Formula; Symmetry; System; Method; Result
B3 In1 O6; C2, #5; free holes; r2SCAN+SOC; "Seebeck coefficient at 600 K and a carrier concentration of 1e+18 cm⁻³ 731 μV K⁻¹; Seebeck coefficient at 600 K and a carrier concentration of 1e+19 cm⁻³ 533 μV K⁻¹; Seebeck coefficient at 600 K and a carrier concentration of 1e+20 cm⁻³ 336 μV K⁻¹; Seebeck coefficient at 600 K and a carrier concentration of 1e+21 cm⁻³ 153 μV K⁻¹"
La2Ti2O7; P21; electrons; r2SCAN+SOC; "Seebeck coefficient at 600 K and a carrier concentration of 1e+18 cm⁻³ -680 μV K⁻¹; Seebeck coefficient at 600 K and a carrier concentration of 1e+19 cm⁻³ -483 μV K⁻¹; Seebeck coefficient at 600 K and a carrier concentration of 1e+20 cm⁻³ -288 μV K⁻¹; Seebeck coefficient at 600 K and a carrier concentration of 1e+21 cm⁻³ -123 μV K⁻¹"
MgGa4O7; C2/c; electrons; r2SCAN+SOC; "Seebeck coefficient at 600 K and a carrier concentration of 1e+18 cm⁻³ -441 μV K⁻¹; Seebeck coefficient at 600 K and a carrier concentration of 1e+19 cm⁻³ -248 μV K⁻¹; Seebeck coefficient at 600 K and a carrier concentration of 1e+20 cm⁻³ -90 μV K⁻¹"
Ba1 O3 Sn2; C2/c, #15; free holes; r2SCAN+SOC; "Seebeck coefficient at 600 K and a carrier concentration of 1e+18 cm⁻³ 628 μV K⁻¹; Seebeck coefficient at 600 K and a carrier concentration of 1e+19 cm⁻³ 430 μV K⁻¹; Seebeck coefficient at 600 K and a carrier concentration of 1e+20 cm⁻³ 234 μV K⁻¹; Seebeck coefficient at 600 K and a carrier concentration of 1e+21 cm⁻³ 72 μV K⁻¹"